Simulation summary

BaLa2ZnO5 (I4/mcm), electron carriers | r²SCAN + SOC | thermopower S with 1e+18 carriers/cm³ at 300 K -500 uV/K | thermopower S with 1e+19 carriers/cm³ at 300 K -304 uV/K | thermopower S with 1e+20 carriers/cm³ at 300 K -128 uV/K | thermopower S with 1e+21 carriers/cm³ at 300 K -30 uV/K
Cu3Ga3Te4Se2 (C2), interstitial H | hybrid DFT (HSE06) | ε(+/-) − Ev 0.69 eV | Ec − ε(+/-) 0.62 eV